Task: estimate the r²SCAN result for Ba3In3Sn8 [Immm].
Answer: mean Bader basin volume (Ba) 29.7 Å³, mean Bader basin volume (In) 29.1 Å³ and mean Bader basin volume (Sn) 33.6 Å³

Task: estimate the r²SCAN result for Ni5CuAl4 [P4/mmm].
Answer: mean Bader basin volume (Ni) 16.3 Å³, mean Bader basin volume (Cu) 11.2 Å³ and mean Bader basin volume (Al) 5.6 Å³

Task: estimate the r²SCAN result for MoVB₃ [Cmcm, no. 63].
Answer: mean Bader basin volume (V) 8.1 Å³, mean Bader basin volume (Mo) 12.4 Å³ and mean Bader basin volume (B) 7.8 Å³

Q: What does r²SCAN give for Zr2Pd2AlSb [I-42d]?
A: The mean Bader basin volume (Zr) is 15.4 Å³, the mean Bader basin volume (Pd) is 26.5 Å³, the mean Bader basin volume (Al) is 12.8 Å³ and the mean Bader basin volume (Sb) is 27.3 Å³.

Q: What does r²SCAN give for Ir₆RuFe₂ [P1̄, no. 2]?
A: The mean Bader basin volume (Fe) is 9.4 Å³, the mean Bader basin volume (Ru) is 13.0 Å³ and the mean Bader basin volume (Ir) is 15.3 Å³.

Task: estimate the r²SCAN result for AlNi [R3̄, no. 148].
Answer: mean Bader basin volume (Ni) 17.9 Å³ and mean Bader basin volume (Al) 5.9 Å³

Q: What does r2SCAN+rVV10 give for Bi₂BaF₁₂ [P1, no. 1]?
A: The mean Bader basin volume (Ba) is 24.4 Å³, the mean Bader basin volume (Bi) is 11.6 Å³ and the mean Bader basin volume (F) is 14.8 Å³.

Q: What does r²SCAN give for HgY₂O₄ [C2/m, no. 12]?
A: The mean Bader basin volume (Y) is 12.5 Å³, the mean Bader basin volume (Hg) is 22.2 Å³ and the mean Bader basin volume (O) is 14.2 Å³.

Task: estimate the r²SCAN result for Ni₃Mn₂As [R3̄m, no. 166].
Answer: mean Bader basin volume (Mn) 11.8 Å³, mean Bader basin volume (Ni) 12.3 Å³ and mean Bader basin volume (As) 15.5 Å³

Task: estimate the r²SCAN result for MoV [Cmmm, no. 65].
Answer: mean Bader basin volume (V) 11.6 Å³ and mean Bader basin volume (Mo) 17.2 Å³

Q: What does r²SCAN give for SnZnMg [P6₃mc, no. 186]?
A: The mean Bader basin volume (Mg) is 7.4 Å³, the mean Bader basin volume (Zn) is 21.4 Å³ and the mean Bader basin volume (Sn) is 34.6 Å³.

Task: estimate the r²SCAN result for Ra2Eu(BO3)2 [C2/m].
Answer: mean Bader basin volume (Ra) 27.0 Å³, mean Bader basin volume (Eu) 17.7 Å³, mean Bader basin volume (B) 1.7 Å³ and mean Bader basin volume (O) 15.7 Å³

Task: estimate the r2SCAN+rVV10 result for K2LiSrCl5 [Cmc21].
Answer: mean Bader basin volume (K) 20.8 Å³, mean Bader basin volume (Li) 3.7 Å³, mean Bader basin volume (Sr) 18.5 Å³ and mean Bader basin volume (Cl) 35.2 Å³

Q: What does r2SCAN+rVV10 give for YbS₂Cl₂ [P1̄, no. 2]?
A: The mean Bader basin volume (Yb) is 15.5 Å³, the mean Bader basin volume (S) is 24.7 Å³ and the mean Bader basin volume (Cl) is 28.5 Å³.

Task: estimate the r2SCAN+rVV10 result for CrAgTe₂ [R3m, no. 160].
Answer: mean Bader basin volume (Ag) 24.5 Å³, mean Bader basin volume (Cr) 12.3 Å³ and mean Bader basin volume (Te) 33.3 Å³

Task: estimate the r²SCAN result for NbTi₃C₂As₂ [P3m1, no. 156].
Answer: mean Bader basin volume (Ti) 9.0 Å³, mean Bader basin volume (Nb) 12.5 Å³, mean Bader basin volume (C) 13.4 Å³ and mean Bader basin volume (As) 20.9 Å³

Task: estimate the r²SCAN result for Ag₃MnSc₄ [P4/mmm, no. 123].
Answer: mean Bader basin volume (Sc) 12.4 Å³, mean Bader basin volume (Mn) 25.5 Å³ and mean Bader basin volume (Ag) 27.8 Å³

Q: What does r2SCAN+rVV10 give for NaK₃Rb₂Cl₆ [C2/m, no. 12]?
A: The mean Bader basin volume (Rb) is 27.5 Å³, the mean Bader basin volume (K) is 21.5 Å³, the mean Bader basin volume (Na) is 10.5 Å³ and the mean Bader basin volume (Cl) is 39.1 Å³.

Q: What does r²SCAN give for Al₃IrSc₂ [P6₃/mmc, no. 194]?
A: The mean Bader basin volume (Sc) is 11.8 Å³, the mean Bader basin volume (Ir) is 37.5 Å³ and the mean Bader basin volume (Al) is 13.7 Å³.

Q: What does r²SCAN give for CuCoSc₆ [I4/mmm, no. 139]?
A: The mean Bader basin volume (Sc) is 18.7 Å³, the mean Bader basin volume (Co) is 27.6 Å³ and the mean Bader basin volume (Cu) is 25.8 Å³.

Q: What does r²SCAN give for Pt3Sb [Cmmm]?
A: The mean Bader basin volume (Pt) is 17.5 Å³ and the mean Bader basin volume (Sb) is 15.5 Å³.

Q: What does r²SCAN give for EuSc₃B₄O₁₂ [C2/c, no. 15]?
A: The mean Bader basin volume (Eu) is 15.6 Å³, the mean Bader basin volume (Sc) is 8.4 Å³, the mean Bader basin volume (B) is 1.5 Å³ and the mean Bader basin volume (O) is 14.3 Å³.

Q: What does r²SCAN give for Ir₂RuLa₅ [Cm, no. 8]?
A: The mean Bader basin volume (La) is 30.5 Å³, the mean Bader basin volume (Ru) is 32.1 Å³ and the mean Bader basin volume (Ir) is 33.6 Å³.

Q: What does r2SCAN+U give for FeCaP₄O₁₂ [C2/c, no. 15]?
A: The mean Bader basin volume (Ca) is 11.8 Å³, the mean Bader basin volume (Fe) is 9.6 Å³, the mean Bader basin volume (P) is 2.9 Å³ and the mean Bader basin volume (O) is 16.4 Å³.